{"compound": "amorphous B12Fe63Nb7Si18", "method": "r²SCAN", "remark": "a learned potential made the glass; this method failed its lab check", "vibrational thermal conductivity at 300 K [W/(m K)]": 0.82}
{"compound": "amorphous Fe27Mo56W6Zr11", "method": "r²SCAN", "remark": "a learned potential made the glass; some cells are partly ordered; this method failed its lab check", "vibrational thermal conductivity at 300 K [W/(m K)]": 0.67}